{"formula": "amorphous Si57Ta43 oxide", "xc": "r2SCAN", "remark": "a learned potential made the glass", "formation energy [eV per atom]": -2.926}
{"formula": "non-crystalline As39Ge13S48", "xc": "r²SCAN+D3", "remark": "a learned potential made the glass", "formation energy [eV per atom]": -0.104}
{"formula": "non-crystalline As17Si13S49Te21", "xc": "r²SCAN+D3", "remark": "a learned potential made the glass", "formation energy [eV per atom]": -0.243}
{"formula": "amorphous Si70Mg30 oxide", "xc": "r2SCAN", "remark": "a learned potential made the glass", "formation energy [eV per atom]": -2.903}